First-principles data

compound & symmetry & theory & result \\
\hline
DyNiSb$_{2}$ & P4/nmm & DFT (r2SCAN) & unit cell volume (8 atoms) 176.9 Å³ \\
TaCo$_{2}$ & Cmmm & DFT (PBEsol) & volume of the unit cell 147.4 Å³; number of atoms in the cell 12 \\
MgTiO$_{3}$ perovskite & Pnma & r²SCAN+rVV10 & unit cell volume (Z = 4) 195.4 Å³ \\
La2Y2Ag & I4/mmm & DFT (r2SCAN) & cell volume (10 atoms) 312.2 Å³ \\
Mn3FeCoGe3 & P6322 & DFT (PBEsol) & cell volume (16 atoms) 200.9 Å³ \\
Rb5TlC2O6F2 & Pm & vdW-DF2 & unit-cell volume 313.1 Å³; number of atoms in the cell 16 \\
LaCuO3 & R-3c & r²SCAN+U & volume of the unit cell (hexagonal axes, 30 atoms) 346.2 Å³; volume per atom 11.54 Å³ \\
In$_{2}$CS & P3m1 & DFT (PBE) & cell volume V (4 atoms) 87.74 Å³; volume per atom 21.94 Å³ \\
VSnS$_{4}$ & P2/m & PBE+D3(BJ) & volume of the conventional unit cell (6 atoms) 117.1 Å³ \\
paraelectric LiNbO$_{3}$ & - & B3LYP & unit cell volume (hexagonal axes, Z = 6) 322.2 Å³; volume per atom 10.74 Å³ \\
Te & Pm$\bar{3}$m & vdW-DF3-opt2 & conventional cell volume (1 atom) 32.18 Å³ \\
simple cubic Ge & - & DFT-LDA & cell volume (1 atom) 18.46 Å³ \\